Task: estimate the HSE result for Rh on W's site in 2H-WSe2 [P63/mmc].
Answer: zero phonon line (hole capture at charge -1) 0.81 eV, relaxation energy (hole capture at charge -1) 0.15 eV, mean phonon energy (hole capture at charge -1) 14 meV, classical barrier to nonradiative capture (hole capture at charge -1) 0.74 eV, emission peak if radiative (hole capture at charge -1) 0.66 eV and emission width at 300 K (hole capture at charge -1) 0.21 eV

Q: What does r2SCAN+U give for NiTlSO₄ [P2₁/m, No. 11]?
A: The mean Bader basin volume (Tl) is 32.2 Å³, the mean Bader basin volume (Ni) is 11.5 Å³, the mean Bader basin volume (S) is 3.5 Å³ and the mean Bader basin volume (O) is 15.4 Å³.

Q: What does SCAN give for Al₄Co₃Pt [P4/mmm, No. 123] (remark: doubtful: it includes the strain energy of another functional's geometry)?
A: The formation energy is -0.80 eV per atom.

Q: What does r2SCAN+U+rVV10 give for MoNa₃Br₇ [Cm, No. 8]?
A: The energy above hull is 105 meV/atom and the density is 3.33 g/cm³.

Q: What does r2SCAN+rVV10 give for ordered ZnTe₀.₂Se₀.₈ [I4̄m2, No. 119]?
A: The computed least direct gap is 1.59 eV.

Task: estimate the r²SCAN result for the (110) facet of Pd₄Ge [Cmmm, No. 65] (outermost layer Pd, subsurface Pd and Ge).
Answer: surface energy 1.33 J/m²

Q: What does r2SCAN+U give for Ni₄Cu₃BiO₁₂ [Im3̄, No. 204]?
A: The field gradient's asymmetry (Ni) is 0.00, the quadrupole coupling size (Ni) is 5.41 MHz, the highest NQR line (Ni) is 2.70 MHz, the field gradient Vzz (O) is -13.1 ×10²¹ V/m², the field gradient's asymmetry (O) is 0.09 and the quadrupole coupling size (O) is 8.11 MHz.

Task: estimate the r2SCAN+rVV10 result for AgTmCaTe₃ [P2₁/m, No. 11] (remark: 4f levels left out).
Answer: computed least direct gap 0.94 eV, computed band gap with spin-orbit coupling 0.67 eV and computed least direct gap with spin-orbit coupling 0.83 eV

Q: What does r2SCAN+rVV10 give for Hf₂Se₅ [Cmcm, No. 63]?
A: The volume is 26.8 Å³ per atom.

Q: What does r²SCAN give for Ca14LaMg [P4/mmm]?
A: The elastic constant (C11) is 38.0 GPa, the elastic constant (C12) is 1.4 GPa, the elastic constant (C13) is 16.0 GPa, the elastic constant (C33) is 22.9 GPa, the elastic constant (C44) is 18.5 GPa and the elastic constant (C66) is 5.3 GPa.

Q: What does r2SCAN+rVV10 give for GdLiTe₂ [R3̄m, No. 166]?
A: The Curie Weiss temperature is -8.6 K.

Q: What does PET-OMAD-S+D3(BJ) (machine-learned potential) give for the (112̄0) facet of ordered AlP₀.₂₅As₀.₂₅Sb₀.₅ [P3m1, No. 156] (film thickness 10.3 Å)?
A: The surface energy is 0.82 J/m².